BaAgSi$_3$ (space group #107); SevenNet-0 (machine-learned potential); unit cell volume (10 atoms) 214.9 Å³
chalcopyrite CaGeN$_2$; HSEsol; cell volume (16 atoms) 205.1 Å³
WC-type MoN (space group P-6m2); LDA; cell volume V (Z = 1) 19.35 Å³
CoNiCu$_4$ (space group #156); EAM (force field); unit cell volume (Z = 1) 69.33 Å³
La3Pt2Cu4 (space group C2/m); r²SCAN; cell volume 382.0 Å³; number of atoms in the cell 18
YGaTe3 (space group Cmc21); rVV10; volume of the unit cell (20 atoms) 696.6 Å³
WICl3 (space group Cmmm); HSEsol; cell volume (Z = 4) 559.4 Å³; volume per atom 27.97 Å³
RuIn$_3$ (space group #136); PET-OMAD-S (machine-learned potential); unit cell volume 352.1 Å³; number of formula units Z 4
B3 aluminium phosphide; PET-OMat-S (machine-learned potential); cell volume 167.1 Å³; number of atoms in the cell 8
AcTiO3 (space group Pnma); r²SCAN; unit-cell volume 258.0 Å³; number of atoms in the cell 20
GeO2 (space group Pbca); r²SCAN; volume of the conventional unit cell (24 atoms) 231.8 Å³
NaLuCdF$_6$ (space group #143); PBE0; conventional cell volume (Z = 1) 107.3 Å³; volume per atom 11.92 Å³
SrHOBr (space group #186); SevenNet-0 (machine-learned potential); cell volume (Z = 2) 167.7 Å³
Hf$_2$SnO$_2$ (space group #139); r²SCAN; conventional cell volume 155.1 Å³; number of formula units Z 2
MgZnS2 (space group Pm); HSE06; unit cell volume 85.05 Å³; number of atoms in the cell 4
tantalum metal (Ta) (space group #225); MACE-MPA-0 (machine-learned potential); unit cell volume 74.45 Å³; number of atoms in the cell 4
TeI4 (space group I41/amd); BLYP (remark: it relaxed far from the starting structure); unit cell volume (80 atoms) 16030 Å³; volume per atom 200.4 Å³
perfluoroethane (C$_2$F$_6$) (space group #12); rev-vdW-DF2; unit cell volume (16 atoms) 203.8 Å³; volume per atom 12.74 Å³
Ag3AuTe2 (space group R32, no. 155); HSE06; cell volume V (hexagonal axes) 463.1 Å³; number of formula units Z 3
MgSc5Mn3Ni3 (space group Imm2); r²SCAN; volume of the conventional unit cell (Z = 2) 417.9 Å³; volume per atom 17.41 Å³
SrBO3 (space group P1); SCAN+rVV10; unit cell volume 134.5 Å³; number of formula units Z 2
Cu$_7$Ag (space group #47); r²SCAN; volume of the conventional unit cell 97.76 Å³; number of formula units Z 1; volume per atom 12.22 Å³
ZrFe$_6$Ga$_6$ (space group #71); r²SCAN; cell volume V (Z = 2) 362.2 Å³
Ag3InAl2Se6 (space group I-4); HSE06; volume of the unit cell 1241 Å³; number of atoms in the cell 48
Y$_4$Si$_2$C (space group #12); r²SCAN; unit-cell volume 307.2 Å³; number of atoms in the cell 14
Sc$_5$CoAg$_4$ (space group #123); MACE-MPA-0 (machine-learned potential); unit cell volume 192.8 Å³; number of formula units Z 1
SrNiIrGe$_2$ (space group #119); r²SCAN; volume of the unit cell 185.6 Å³; number of formula units Z 2
Ta5MoSi4 (space group P4/m); PBEsol; cell volume (Z = 1) 152.6 Å³
Li$_2$PdGa (space group #216); r²SCAN; conventional cell volume 221.0 Å³; number of atoms in the cell 16; volume per atom 13.81 Å³
AlScO$_3$ (space group #156); MACE-MPA-0+D3(BJ) (machine-learned potential); unit-cell volume (5 atoms) 56.09 Å³
Bi$_3$SeI$_7$ (space group #156); r2SCAN+rVV10; cell volume V 444.5 Å³; number of atoms in the cell 11
IrCuB (space group #43); r²SCAN; unit-cell volume 561.1 Å³; number of formula units Z 16